InBa2O3F [P4/nmm] (+1% biaxial strain in the (001) plane) was studied in r2SCAN, where its lowest zone-center optical phonon frequency (negative if imaginary) equals 41.39 cm^-1, its average high-frequency dielectric constant equals 3.612, its long-wavelength index of refraction (isotropic average) equals 1.901 and its birefringence (ne − no) equals -0.049.
Ag5Pt3 [R-3m] was studied in EAM (force field), where its lowest zone-center optical phonon frequency (negative if imaginary) equals 67.75 cm^-1.
Ga2TaTi3N2 [P3m1] was studied in r2SCAN, where its lowest zone-center optical phonon frequency (negative if imaginary) equals 83.20 cm^-1.
TiCdN2 [I-42d] was studied in r2SCAN, where its lowest zone-center optical phonon frequency (negative if imaginary) equals 108.0 cm^-1.